Simulation summary

[vdW-DF3-opt2] zero-dimensional perovskite Cs4PbBr6 (R-3c): cell volume V (hexagonal axes) = 2734 Å³, number of atoms in the cell = 66, volume per atom = 41.43 Å³
[vdW-DF2] YbCl2 (Pbca): cell volume V = 648.5 Å³, number of formula units Z = 8